Computed values

1. Se3SiY (P21/c, no. 14): r²SCAN average electron effective mass 1.90 m0
2. AtBiRaSr (R3m, no. 160): r2SCAN+rVV10 average electron effective mass 0.16 m0
3. EuH2I2O2Sr (Cm, no. 8): r²SCAN average electron effective mass 0.33 m0
4. C15H14N2 (Fdd2, no. 43): r2SCAN+rVV10 average electron effective mass 15.00 m0
5. Cl7Cu2Sn2 (C2/m, no. 12): r2SCAN+rVV10 average electron effective mass 13.00 m0
6. Ca3IrO6Sr (C2, no. 5): r²SCAN average electron effective mass 12.00 m0
7. AlCs2Li3O4 (Ibam, no. 72): r²SCAN average electron effective mass 0.74 m0
8. BaO9Sr2W2 (R3m, no. 160): r²SCAN average electron effective mass 0.89 m0
9. CuMnO8Pa2 (P1, no. 1): r²SCAN average electron effective mass 8.40 m0
10. Cl6KP (F-43m, no. 216): r2SCAN+rVV10 average electron effective mass 0.55 m0
11. AlCu2GaSe2Te2 (C2, no. 5): SCAN average electron effective mass 0.10 m0
12. MgO2Zn (Pmc21, no. 26): r2SCAN+rVV10 average electron effective mass 0.31 m0
13. cubic barium metatitanate (Pm-3m, no. 221), at a pressure of 4 GPa: r²SCAN average electron effective mass 0.63 m0 [measured: BaTiO3 (P4mm): electron mass = 6.5 m_e (n-type)]
14. AgAt4In (I-4, no. 82): PBEsol average electron effective mass 0.16 m0
15. BaNdS6Sn2 (Pmc21, no. 26): r²SCAN average electron effective mass 0.32 m0
16. In5S7Tl (P21/m, no. 11): r²SCAN average electron effective mass 0.44 m0
17. F5H2Hg (P1, no. 1): r2SCAN+rVV10 average electron effective mass 38.00 m0
18. Ce3N11Si6 (P4bm, no. 100): r²SCAN average electron effective mass 20.00 m0
19. GaO3Sc (R32, no. 155): PBEsol average electron effective mass 0.44 m0
20. lanthanum gadolinium oxide (P2/c, no. 13): PBEsol (remark: doubtful) average electron effective mass 3.78 m0
21. Li2Si2Sr3 (Pbcm, no. 57): r²SCAN average electron effective mass 0.61 m0
22. Ba2SrB6O12 (R-3c): r²SCAN average electron effective mass 0.57 m0
23. FH5Mg3 (P2/m, no. 10): r²SCAN average electron effective mass 0.71 m0
24. C15H10ClNO2 (P-1, no. 2): r2SCAN+rVV10 average electron effective mass 6.60 m0